DFT results

According to r²SCAN+D3(BJ), Mg2SbS2 (P6_3/mmc) has a conventional cell volume (Z = 2) of 239.4 Å³.

According to r2SCAN meta-GGA, CsZn4Fe5S12 (P1) has a volume of the unit cell of 478.9 Å³ and a number of formula units Z of 1.

According to PET-OMAD-S (machine-learned potential), titanium dioxide (Pnma) has a volume of the unit cell of 198.0 Å³ and a number of formula units Z of 4.

According to DFT (PBE), TbMg6 (R-3m) has a volume of the unit cell (hexagonal axes) of 510.1 Å³ and a number of atoms in the cell of 21.

According to r2SCAN meta-GGA, Ti4MoC5 (R-3m) has a unit cell volume (hexagonal axes) of 304.5 Å³ and a number of atoms in the cell of 30.

According to r2SCAN meta-GGA, BaMoWO6 (P312) has a unit-cell volume of 139.4 Å³ and a number of formula units Z of 1.

At the PET-OMat-S (machine-learned potential) level, Hf11ZrFe2Ni2 (Amm2) shows a cell volume (32 atoms) of 606.4 Å³.

According to PET-OMat-S (machine-learned potential), TiVO3 (Pm-3m) (remark: not the ground state) has a cell volume V of 57.36 Å³ and a number of formula units Z of 1.

At the r²SCAN+U level, Ca2Mn3O8 (C2/m) shows a cell volume of 299.8 Å³ and a number of formula units Z of 2.

At the HSE12s level, Zn2HgSeTe2 (Cm) shows a unit cell volume (Z = 2) of 346.7 Å³ and a volume per atom of 28.89 Å³.

At the r2SCAN meta-GGA level, AgNbO3 (R-3) shows a volume of the unit cell (hexagonal axes) of 404.6 Å³, a number of formula units Z of 6 and a volume per atom of 13.49 Å³.

At the r2SCAN meta-GGA level, AcMnSi (P6_3/mmc) shows a cell volume V (Z = 2) of 152.1 Å³ and a volume per atom of 25.35 Å³.

According to r2SCAN meta-GGA, Hg2PdPuO6 (C2/m) has a cell volume of 276.8 Å³, a number of atoms in the cell of 20 and a volume per atom of 13.84 Å³.

At the BEEF-vdW level, Zr2AgCu (P4mm) shows a volume of the unit cell of 77.01 Å³ and a number of atoms in the cell of 4.

At the MACE-MPA-0 (machine-learned potential) level, Ti3C2 MXene (P6_3/mmc) shows a volume of the conventional unit cell of 126.0 Å³, a number of formula units Z of 2 and a volume per atom of 12.60 Å³.

According to r²SCAN+rVV10, potassium hexafluorochromate(IV) (P-3m1) has a unit cell volume of 122.0 Å³ and a number of formula units Z of 1.

According to r2SCAN meta-GGA, Ti3PN (Cmcm) has a unit cell volume of 251.6 Å³ and a number of formula units Z of 4.

At the r2SCAN meta-GGA level, Cu8AlSi2 (P-3m1) shows a cell volume V of 136.0 Å³ and a number of atoms in the cell of 11.

At the r2SCAN meta-GGA level, Mg5TeS4 (I4/mmm) shows a cell volume V of 390.8 Å³ and a number of formula units Z of 2.

At the mBEEF level, Ti2WCu6 (P6/mmm) shows a volume of the unit cell (9 atoms) of 114.8 Å³.

At the r²SCAN+D3(BJ) level, Ga3BiSb2Se6Te3 (P31m) shows a volume of the unit cell (15 atoms) of 393.6 Å³.

According to r²SCANh, hafnium tungstate (P2/c) has a volume of the unit cell of 275.2 Å³, a number of formula units Z of 2 and a volume per atom of 12.51 Å³.

According to PBE+D3(BJ), In2Sb2SeTe5 (P1) has a volume of the conventional unit cell of 301.5 Å³, a number of formula units Z of 1 and a volume per atom of 30.15 Å³.

According to DFT (PBEsol), Pt5Sn (C2/m) has a volume of the unit cell of 188.7 Å³ and a number of atoms in the cell of 12.

According to MACE-MPA-0 (machine-learned potential), sphalerite-type cadmium telluride has a unit-cell volume (8 atoms) of 294.6 Å³ and a volume per atom of 36.82 Å³.

According to DFT (PBE), Ga4AlAsPSb3 (Cm) has a cell volume V of 532.8 Å³ and a number of formula units Z of 2.

According to DFT-LDA, ScPd4Au (F-43m) has a cell volume (24 atoms) of 379.2 Å³ and a volume per atom of 15.80 Å³.

At the DFT (PBE) level, TiNbRu2 (Pmma) shows a unit-cell volume of 122.2 Å³, a number of formula units Z of 2 and a volume per atom of 15.28 Å³.

According to HSE06 hybrid DFT, Ba2VO4 (P2_1/c) has a unit cell volume of 486.4 Å³ and a number of atoms in the cell of 28.

At the r2SCAN meta-GGA level, Zr2S (P63/mmc) shows a unit cell volume (Z = 2) of 122.6 Å³.

At the MACE-MPA-0+D3(BJ) (machine-learned potential) level, cubic perovskite calcium stannate shows a conventional cell volume of 66.12 Å³ and a number of atoms in the cell of 5.

According to r2SCAN meta-GGA, Mg4ZnHgAs4 (P3m1) has a conventional cell volume of 208.4 Å³ and a number of formula units Z of 1.